Sc2AlN3 (Immm)
functional: BEEF-vdW
unit cell volume (Z = 2): 127.4 Å³

MoNb2N3 (P4/mmm)
functional: PET-OMat-S (machine-learned potential)
unit cell volume (12 atoms): 130.2 Å³
volume per atom: 10.85 Å³

Ag2TeI4 (I4/m)
functional: PET-MAD-S 1.6 (machine-learned potential)
unit cell volume: 520.2 Å³
number of formula units Z: 2

YGa3 (Pm-3m)
functional: PBEsol
unit cell volume: 74.38 Å³
number of formula units Z: 1

Nb3Te4 (P63/m)
functional: LDA
unit cell volume (14 atoms): 346.5 Å³
volume per atom: 24.75 Å³

Hf3Zr2S4Se6 (Cm)
functional: rVV10
unit cell volume (30 atoms): 742.5 Å³

Cd2Mg2STe3 (Cm)
functional: r2SCAN
unit cell volume: 506.2 Å³
number of atoms in the cell: 16

HfNb2Si2C5 (P3m1)
functional: r2SCAN
unit cell volume (Z = 1): 129.6 Å³

Ba2AlTaO6 (P4/mmm)
functional: PBEsol
unit cell volume: 126.9 Å³
number of formula units Z: 1

Rb34Sr7S24 (P1)
functional: r2SCAN
unit cell volume (Z = 1): 2419 Å³

Ni5LiP (P4/mmm)
functional: r2SCAN
unit cell volume: 77.44 Å³
number of formula units Z: 1

In4GaAsSb4 (Cm)
functional: r2SCAN
unit cell volume (20 atoms): 649.3 Å³
volume per atom: 32.47 Å³